We ran r²SCAN on monoclinic calcium tin vanadium oxide (CaSnV₂O₈) (C2/m) and found that its volume is 14 Å³ per atom.